At the r²SCAN+U level, calcium zinc manganese oxide (Ca₃ZnMnO₆) in R-3c, rhombohedral (at a temperature of 600 K) shows an a-axis κph within one 100 nm crystallite of 1.7 W/m-K, a b-axis lattice thermal conductivity of a single 100 nm grain of 1.7 W/m-K and a c-axis κph within one 100 nm crystallite of 2.8 W/m-K.

According to r²SCAN+U+rVV10, FeBr3 in R-3 (at 600 K) has an a-axis κph within one 100 nm crystallite of 1.4 W/m-K, a b-axis lattice thermal conductivity of a single 100 nm grain of 1.4 W/m-K and a c-axis κph within one 100 nm crystallite of 0.30 W/m-K.